Compound & Space group & Theory & Remark & Result \\
\hline
Hf2Fe3Co & R-3m & DFT-r2SCAN & - & magnetic moment 7.11 μB per formula unit \\
Ba3V2S8 & I-43d & DFT-r2SCAN & - & magnetic moment 0.00 μB/formula unit \\
CoV$_{2}$YH$_{6}$ & Amm2, No. 38 & DFT-PBE & another spin order may be lower & net moment 0.75 μB per formula unit \\
Rh$_{2}$B & Pnnm, No. 58 & DFT-r2SCAN & - & total spin moment per formula unit 0.00 μB \\